First-principles data

According to PBEsol+DMFT, a (100)-oriented tetragonal RuSrPF surface in P4/nmm (8.0 Å slab) has an electronic heat capacity coefficient γ of 5.004 mJ/(mol K²).
According to r2SCAN+rVV10, tetragonal InZnSb2 in I-42d has an energy above hull of 92 meV/atom, a cohesive energy of 2.52 eV/atom, a states at Fermi level of 0.55 per eV per atom, an unenhanced Sommerfeld coefficient of 5.16 mJ/(mol K²), a density of 5.73 g/cm³ and a formation energy with spin-orbit coupling of -0.044 eV/atom.
At the DFT-r2SCAN level, hexagonal MnTaB in P-62m shows an energy above hull of 19 meV/atom, a cohesive energy of 6.36 eV/atom, a states at Fermi level of 0.35 per eV per atom, an unenhanced Sommerfeld coefficient of 2.49 mJ/(mol K²), a density of 12.49 g/cm³ and a formation energy with spin-orbit coupling of -0.573 eV/atom.
At the DFT-r2SCAN level, tetragonal Ta2Ti in P4_2/mnm shows an energy above hull of 49 meV/atom, a cohesive energy of 6.82 eV/atom, a states at Fermi level of 1.06 per eV per atom, an unenhanced Sommerfeld coefficient of 7.53 mJ/(mol K²), a density of 12.8 g/cm³ and a formation energy with spin-orbit coupling of 0.037 eV/atom.
According to DFT-r2SCAN, orthorhombic Al2ZrSc2 in Cmcm has an energy above hull of 51 meV/atom, a cohesive energy of 4.58 eV/atom, a states at Fermi level of 0.27 per eV per atom, an unenhanced Sommerfeld coefficient of 3.15 mJ/(mol K²) and a density of 3.86 g/cm³.
At the DFT-r2SCAN level, Ti-Ca-W glass (24 at.% Ca and 6 at.% W, balance Ti) (remark: a learned potential made the glass; the alloy has partly unmixed) shows a states at Fermi level of 1.2 per eV per atom and a bare Sommerfeld coefficient of 3.4 ×10⁻⁴ k_B/K per atom.
At the DFT-r2SCAN level, orthorhombic ZrH2S in Pmmn shows an energy above hull of 86 meV/atom, a cohesive energy of 4.27 eV/atom, a states at Fermi level of 0.008 per eV per atom, an unenhanced Sommerfeld coefficient of 0.076 mJ/(mol K²) and a density of 4.71 g/cm³.
According to r2SCAN+rVV10, Si:H glass (10 at.% H, 2.382 g/cc) (remark: a learned potential made the glass) has a vibrational entropy at 300 K of 2.32 k_B per atom and a zero-point energy of 73.3 meV/atom.